{"formula": "InSnBr2Cl", "sg": "No. 44", "xc": "r2SCAN+rVV10", "hole effective mass along the c axis [m₀]": 0.13, "m_h* along b [m₀]": 0.81, "effective mass of holes in the a direction [m₀]": 0.95}
{"formula": "NaLiBa2Br6", "sg": "No. 14", "xc": "r2SCAN+rVV10", "hole eff. mass (12° from a) [m₀]": 1.2, "m_h* along b [m₀]": 3.4, "hole mass 12° off the ab-plane normal [m₀]": 3.8}
{"formula": "HNO3", "sg": "P21/c", "xc": "r2SCAN+rVV10", "m_h* along b [m₀]": 3.3, "hole effective mass at 5° from the c axis [m₀]": 20}
{"formula": "C8H7CuO2S", "sg": "Pc", "xc": "r2SCAN+rVV10", "hole eff. mass (4° from a) [m₀]": 0.37, "hole mass 4° off the ab-plane normal [m₀]": 1.6}
{"formula": "Y2S2BrCl", "sg": "No. 25", "xc": "r2SCAN+rVV10", "m_h* along b [m₀]": 0.25, "effective mass of holes in the a direction [m₀]": 1.1}
{"formula": "MgSbS2I", "sg": "No. 12", "xc": "r2SCAN+rVV10", "hole effective mass along a direction 4° from [101] [m₀]": 0.52, "m_h* along b [m₀]": 0.77, "hole effective mass along a direction 12° from [10−1] [m₀]": 4.0}
{"formula": "Ag2CdSnTe3S", "sg": "No. 8", "xc": "r2SCAN+rVV10", "hole eff. mass (8° from a) [m₀]": 0.17, "hole mass 8° off the ab-plane normal [m₀]": 0.83, "m_h* along b [m₀]": 3.4}
{"formula": "Na2CoAuO4", "sg": "No. 38", "xc": "r2SCAN+U", "m_h* along b [m₀]": 3.7, "effective mass of holes in the a direction [m₀]": 5.0, "hole effective mass along the c axis [m₀]": 8.4}
{"formula": "CsGdTe2", "sg": "No. 166", "xc": "r2SCAN+rVV10", "hole effective mass m_h* in the (001) plane [m₀]": 0.44, "hole effective mass along the c axis [m₀]": 3.0}
{"formula": "ordered CdSe0.5S0.5", "sg": "No. 156", "xc": "r2SCAN+rVV10", "hole effective mass m_h* in the (001) plane [m₀]": 0.78, "hole effective mass along the c axis [m₀]": 2.1}
{"formula": "MnZrO4", "sg": "No. 13", "xc": "r2SCAN+U", "hole effective mass at 6° from the c axis [m₀]": 2.0, "m_h* along b [m₀]": 8.4, "hole mass 6° off the bc-plane normal [m₀]": 12}
{"formula": "K4GaBr7", "sg": "No. 5", "xc": "r2SCAN+rVV10", "effective mass of holes in the a direction [m₀]": 4.2, "m_h* along b [m₀]": 16}
{"formula": "Sr3TeSe2", "sg": "No. 164", "xc": "r2SCAN+rVV10", "hole effective mass m_h* in the (001) plane [m₀]": 0.68, "hole effective mass along the c axis [m₀]": 1.9}
{"formula": "La3AsTe6", "sg": "No. 36", "xc": "r2SCAN+rVV10", "hole effective mass along the c axis [m₀]": 1.4, "effective mass of holes in the a direction [m₀]": 4.1, "m_h* along b [m₀]": 5.6}
{"formula": "CaTh(BO3)2", "sg": "No. 148", "xc": "DFT-r2SCAN", "hole effective mass m_h* in the (001) plane [m₀]": 4.8, "hole effective mass along the c axis [m₀]": 5.3}
{"formula": "RbLiPuCl6", "sg": "No. 163", "xc": "r2SCAN+rVV10", "hole effective mass m_h* in the (001) plane [m₀]": 21}
{"formula": "Cu4HfTe4", "sg": "No. 121", "xc": "r2SCAN+rVV10", "hole effective mass m_h* in the (001) plane [m₀]": 0.70, "hole effective mass along the c axis [m₀]": 1.1}
{"formula": "NaPrO2", "sg": "No. 141", "xc": "DFT-r2SCAN", "hole effective mass m_h* in the (001) plane [m₀]": 0.68}
{"formula": "Mg3CoO4", "sg": "No. 65", "xc": "r2SCAN+U", "effective mass of holes in the a direction [m₀]": 3.6, "hole effective mass along the c axis [m₀]": 5.1, "m_h* along b [m₀]": 9.8}
{"formula": "Li3(N2H4)(BH4)3", "sg": "No. 4", "xc": "DFT-r2SCAN", "m_h* along b [m₀]": 4.1, "hole mass 21° off the ab-plane normal [m₀]": 7.1, "hole eff. mass (21° from a) [m₀]": 7.9}
{"formula": "MgPbAt4", "sg": "No. 12", "xc": "r2SCAN+rVV10", "hole effective mass at 13° from the c axis [m₀]": 0.42, "hole mass 13° off the bc-plane normal [m₀]": 1.2, "m_h* along b [m₀]": 1.2}
{"formula": "TlSrTeI", "sg": "No. 160", "xc": "r2SCAN+rVV10", "hole effective mass m_h* in the (001) plane [m₀]": 1.1, "hole effective mass along the c axis [m₀]": 0.55}
{"formula": "Fe2OF2", "sg": "No. 15", "xc": "r2SCAN+U", "effective mass of holes in the a direction [m₀]": 14, "m_h* along b [m₀]": 22}
{"formula": "Sr3CuRhO6", "sg": "No. 15", "xc": "DFT-r2SCAN", "m_h* along b [m₀]": 3.3, "hole mass 21° off the bc-plane normal [m₀]": 5.8, "hole effective mass at 21° from the c axis [m₀]": 8.8}